Simulation summary

When CoPd4Ag (space group P4/mmm) is calculated with DFT (r2SCAN), the Co 3d partial density of states at the Fermi level per eV per Co atom is 1.77, the Pd 4d partial density of states at the Fermi level per eV per Pd atom is 0.51 and the Ag 4d partial density of states at the Fermi level per eV per Ag atom is 0.068.
We ran r²SCAN+U on monoclinic NpAg3I2Br6 (space group C2/m) and found that its Ag 4d partial density of states at the Fermi level per eV per Ag atom is 0.50, its Np 6d partial density of states at the Fermi level per eV per Np atom is 0.10, its Np 5f partial density of states at the Fermi level per eV per Np atom is 0.13, its I 5p partial density of states at the Fermi level per eV per I atom is 1.16 and its Br 4p partial density of states at the Fermi level per eV per Br atom is 0.24.
When tetragonal Al7CuBa2 (space group P-4m2) is calculated with DFT (r2SCAN), the Ba 5d partial density of states at the Fermi level per eV per Ba atom is 0.40, the Cu 3d partial density of states at the Fermi level per eV per Cu atom is 0.11 and the Al 3p partial density of states at the Fermi level per eV per Al atom is 0.29.
When tetragonal AuCu9Pd2 (space group P4/mmm) is calculated with DFT (r2SCAN), the Pd 4d partial density of states at the Fermi level per eV per Pd atom is 0.15, the Cu 3d partial density of states at the Fermi level per eV per Cu atom is 0.12 and the Au 5d partial density of states at the Fermi level per eV per Au atom is 0.049.
When monoclinic Ga2In5Mg5 (space group C2/m) is calculated with DFT (r2SCAN), the In 5s partial density of states at the Fermi level per eV per In atom is 0.12, the In 5p partial density of states at the Fermi level per eV per In atom is 0.40, the Ga 4s partial density of states at the Fermi level per eV per Ga atom is 0.13 and the Ga 4p partial density of states at the Fermi level per eV per Ga atom is 0.36.
When tetragonal Sn2SrSb (space group P4/mmm) is calculated with r²SCAN+rVV10, the Sr 4d partial density of states at the Fermi level per eV per Sr atom is 0.33, the Sn 5s partial density of states at the Fermi level per eV per Sn atom is 0.063, the Sn 5p partial density of states at the Fermi level per eV per Sn atom is 0.59, the Sb 5s partial density of states at the Fermi level per eV per Sb atom is 0.061 and the Sb 5p partial density of states at the Fermi level per eV per Sb atom is 0.38.
When Sr4InAl3 (space group Pmm2) is calculated with DFT (r2SCAN), the Sr 4d partial density of states at the Fermi level per eV per Sr atom is 0.54, the In 5s partial density of states at the Fermi level per eV per In atom is 0.017, the In 5p partial density of states at the Fermi level per eV per In atom is 0.83 and the Al 3p partial density of states at the Fermi level per eV per Al atom is 0.84.
We ran DFT (r2SCAN) on VFe5Si4 (space group P4/mmm) and found that its V 3d partial density of states at the Fermi level per eV per V atom is 1.08, its Fe 3d partial density of states at the Fermi level per eV per Fe atom is 0.33 and its Si 3p partial density of states at the Fermi level per eV per Si atom is 0.044.
When orthorhombic InAu3Ba (space group Cmcm) is calculated with DFT (r2SCAN), the Ba 5d partial density of states at the Fermi level per eV per Ba atom is 0.48, the Au 5d partial density of states at the Fermi level per eV per Au atom is 0.051, the In 5s partial density of states at the Fermi level per eV per In atom is 0.088 and the In 5p partial density of states at the Fermi level per eV per In atom is 0.55.
When cubic SnZnRh2 (space group Fm-3m) is calculated with DFT (r2SCAN), the Rh 4d partial density of states at the Fermi level per eV per Rh atom is 0.74, the Zn 3d partial density of states at the Fermi level per eV per Zn atom is 0.005, the Sn 5s partial density of states at the Fermi level per eV per Sn atom is 0.022 and the Sn 5p partial density of states at the Fermi level per eV per Sn atom is 0.39.
When Cu4MgGa2Al2O4(AsO4)4 (space group P1) is calculated with r²SCAN+U, the Cu 3d partial density of states at the Fermi level per eV per Cu atom is 1.86, the Ga 4s partial density of states at the Fermi level per eV per Ga atom is 0.002, the Ga 4p partial density of states at the Fermi level per eV per Ga atom is 0.009, the Al 3p partial density of states at the Fermi level per eV per Al atom is 0.011, the As 4s partial density of states at the Fermi level per eV per As atom is 0.013 and the As 4p partial density of states at the Fermi level per eV per As atom is 0.025.
When Ti3PdPt2Zn2Al (space group Amm2) is calculated with DFT (r2SCAN), the Ti 3d partial density of states at the Fermi level per eV per Ti atom is 0.63, the Pd 4d partial density of states at the Fermi level per eV per Pd atom is 0.16, the Pt 5d partial density of states at the Fermi level per eV per Pt atom is 0.13, the Zn 3d partial density of states at the Fermi level per eV per Zn atom is 0.006 and the Al 3p partial density of states at the Fermi level per eV per Al atom is 0.17.
When rhombohedral Sn4CuPt2 (space group R-3m) is calculated with DFT (r2SCAN), the Pt 5d partial density of states at the Fermi level per eV per Pt atom is 0.19, the Cu 3d partial density of states at the Fermi level per eV per Cu atom is 0.14, the Sn 5s partial density of states at the Fermi level per eV per Sn atom is 0.085 and the Sn 5p partial density of states at the Fermi level per eV per Sn atom is 0.33.
We ran DFT (r2SCAN) on cubic AlGaCr6 (space group Pm-3) and found that its Cr 3d partial density of states at the Fermi level per eV per Cr atom is 0.34, its Ga 4s partial density of states at the Fermi level per eV per Ga atom is 0.037, its Ga 4p partial density of states at the Fermi level per eV per Ga atom is 0.24 and its Al 3p partial density of states at the Fermi level per eV per Al atom is 0.22.
We ran DFT (r2SCAN) on tetragonal Rh4NiCo3 (space group I4/mmm) and found that its Co 3d partial density of states at the Fermi level per eV per Co atom is 0.85, its Ni 3d partial density of states at the Fermi level per eV per Ni atom is 0.74 and its Rh 4d partial density of states at the Fermi level per eV per Rh atom is 0.71.
We ran DFT (r2SCAN) on cubic Pd4Sr3Ge4 (space group I-43m) and found that its Sr 4d partial density of states at the Fermi level per eV per Sr atom is 0.49, its Pd 4d partial density of states at the Fermi level per eV per Pd atom is 0.39, its Ge 4s partial density of states at the Fermi level per eV per Ge atom is 0.036 and its Ge 4p partial density of states at the Fermi level per eV per Ge atom is 0.68.